DFT results

1. half-Heusler ZrPdBi, element: Pd: r2SCAN, with a core hole mean EB(Pd 3d5/2) with the core hole included 337.78 eV, range of Pd 3d5/2 core-level binding energies across sites 0.00 eV
2. monoclinic calcium lutetium palladium germanide CaLuPd6Ge (P21/m), element: Pd: r2SCAN, with a core hole mean EB(Pd 3d5/2) with the core hole included 336.25 eV, range of Pd 3d5/2 core-level binding energies across sites 0.16 eV